Computed values

Ga1 O24 P6 Sb3 [R3]
functional: r2SCAN+SOC
magnitude of the valence-band spin splitting: 6 meV
conduction-band spin splitting: 0.00 meV

francium lead fluoride (Fr₃Pb₂F₇) [I4/mmm]
functional: r2SCAN+SOC
magnitude of the valence-band spin splitting: 0.00 meV
k-linear spin-splitting coefficient of the valence band: 0.00 eV Å
conduction-band spin splitting: 0.00 meV
conduction band spin splitting parameter αc: 0.00 eV Å

Na2CdCl4 [Pbam]
functional: r2SCAN+SOC
magnitude of the valence-band spin splitting: 0.00 meV
k-linear spin-splitting coefficient of the valence band: 0.00 eV Å
conduction-band spin splitting: 0.00 meV
conduction band spin splitting parameter αc: 0.00 eV Å

barium tin oxide (Ba₂Sn₃O₈) [C2/m]
functional: r2SCAN+SOC
magnitude of the valence-band spin splitting: 0.00 meV
k-linear spin-splitting coefficient of the valence band: 0.00 eV Å
conduction-band spin splitting: 0.00 meV
conduction band spin splitting parameter αc: 0.00 eV Å

C₂H₉AgN₂O₂ [P2₁/c]
functional: r2SCAN+SOC
magnitude of the valence-band spin splitting: 0.00 meV
k-linear spin-splitting coefficient of the valence band: 0.00 eV Å
conduction-band spin splitting: 0.00 meV
conduction band spin splitting parameter αc: 0.00 eV Å

C7H5Cl2NO2 [P212121]
functional: r2SCAN+SOC
magnitude of the valence-band spin splitting: 4 meV
conduction-band spin splitting: 0.00 meV

zinc ultraphosphate [P2₁/c]
functional: r2SCAN+SOC
magnitude of the valence-band spin splitting: 0.00 meV
k-linear spin-splitting coefficient of the valence band: 0.00 eV Å
conduction-band spin splitting: 0.00 meV
conduction band spin splitting parameter αc: 0.00 eV Å

Br1 O3 Se1 Y1 [Pnma]
functional: r2SCAN+SOC
magnitude of the valence-band spin splitting: 0.00 meV
k-linear spin-splitting coefficient of the valence band: 0.00 eV Å
conduction-band spin splitting: 0.00 meV
conduction band spin splitting parameter αc: 0.00 eV Å

I6 Sb1 Sr1 Tl1 [P312]
functional: r2SCAN+SOC
magnitude of the valence-band spin splitting: 220 meV
k-linear spin-splitting coefficient of the valence band: 0.88 eV Å
conduction-band spin splitting: 0.00 meV
conduction band spin splitting parameter αc: 0.13 eV Å

sodium silver carbide (NaAgC₂) [P4/mmm]
functional: r2SCAN+SOC
magnitude of the valence-band spin splitting: 0.00 meV
k-linear spin-splitting coefficient of the valence band: 0.00 eV Å
conduction-band spin splitting: 0.00 meV
conduction band spin splitting parameter αc: 0.00 eV Å

C₁₅H₁₀ClN₃O₅ [P1̄]
functional: r2SCAN+SOC
magnitude of the valence-band spin splitting: 0.00 meV
k-linear spin-splitting coefficient of the valence band: 0.00 eV Å
conduction-band spin splitting: 0.00 meV
conduction band spin splitting parameter αc: 0.00 eV Å

Ca4CuP3 [P63/mmc]
functional: r2SCAN+SOC
magnitude of the valence-band spin splitting: 0.00 meV
k-linear spin-splitting coefficient of the valence band: 0.00 eV Å
conduction-band spin splitting: 0.00 meV
conduction band spin splitting parameter αc: 0.00 eV Å